crystal, symmetry, case, method, spin polarization near E_F [%], largest atomic spin magnetic moment [μ_B]
Ta3Nb4Mn, "P4/mmm, tetragonal", "(110) surface, thickness t = 6.8 Å", HISS, -5.06, 4.164